[DFT-PBEsol] In₃BN₄ (P4̄3m, No. 215): unit-cell volume (8 atoms) = 99.26 Å³
[DFT-r2SCAN] FeCo (P21/m): unit-cell volume (8 atoms) = 91.04 Å³, volume per atom = 11.38 Å³
[DFT-r2SCAN] CoRh₂Ir (I4̄m2, No. 119): unit-cell volume = 106.6 Å³, number of formula units Z = 2
[DFT-PBE] TaNb2Co2Si3 (Cmcm): unit-cell volume = 446.1 Å³, number of formula units Z = 4
[DFT-PBE] CaCo₂As₂ (I4/mmm, No. 139): unit-cell volume (10 atoms) = 165.6 Å³, volume per atom = 16.56 Å³
[DFT-r2SCAN] NaCuNb2O6 (R3): unit-cell volume (hexagonal axes) = 343.5 Å³, number of atoms in the cell = 30, volume per atom = 11.45 Å³
[DFT-r2SCAN] Ti₂TaNbC₄ (P2/m, No. 10): unit-cell volume = 85.41 Å³, number of formula units Z = 1
[DFT-r2SCAN] La₂MgNi₄Ga₃ (P4̄m2, No. 115): unit-cell volume (10 atoms) = 178.3 Å³, volume per atom = 17.83 Å³
[WC] scandium bismuthide (Pm3̄m, No. 221): unit-cell volume = 49.40 Å³, number of atoms in the cell = 2
[DFT-r2SCAN] RbTlAlF₅ (P6̄m2, No. 187): unit-cell volume = 284.8 Å³, number of atoms in the cell = 16
[DFT-PBEsol] PbO (P4/nmm): unit-cell volume = 80.92 Å³, number of atoms in the cell = 4
[DFT-r2SCAN] Sc6Os6Ga16Al (Fm-3m): unit-cell volume (116 atoms) = 1937 Å³